r2SCAN+rVV10 and r2SCAN predicts that HfSSe (P3m1, #156) (remark: signs depend on the cell's orientation) has a piezoelectric strain coefficient (d15) of -4.1 pC/N, a piezoelectric strain coefficient (d22) of -1.6 pC/N, a piezoelectric strain coefficient (d31) of -0.4 pC/N and a piezoelectric strain coefficient (d33) of -0.1 pC/N.
r²SCAN predicts that F$_{4}$InZn (P1, #1) (remark: signs depend on the cell's orientation) has a piezoelectric strain coefficient (d31) of -0.8 pC/N, a piezoelectric strain coefficient (d32) of 1.1 pC/N, a piezoelectric strain coefficient (d33) of -0.2 pC/N, a piezoelectric strain coefficient (d34) of 1.1 pC/N, a piezoelectric strain coefficient (d35) of -2.3 pC/N and a piezoelectric strain coefficient (d36) of -1.6 pC/N.
r²SCAN gives SrO3 (Aea2) (remark: signs depend on the cell's orientation) a piezoelectric strain coefficient (d15) of 16.2 pC/N, a piezoelectric strain coefficient (d24) of 17.3 pC/N, a piezoelectric strain coefficient (d31) of 0.9 pC/N, a piezoelectric strain coefficient (d32) of 12.4 pC/N and a piezoelectric strain coefficient (d33) of -16.6 pC/N.
r2SCAN+U and HSE06 gives MoO$_{24}$P$_{6}$V$_{3}$ (P1, #1) (remark: signs depend on the cell's orientation) a piezoelectric strain coefficient (d21) of 0.7 pC/N, a piezoelectric strain coefficient (d22) of 0.1 pC/N, a piezoelectric strain coefficient (d23) of -0.1 pC/N, a piezoelectric strain coefficient (d24) of -1.1 pC/N, a piezoelectric strain coefficient (d25) of -1.5 pC/N and a piezoelectric strain coefficient (d26) of -0.8 pC/N.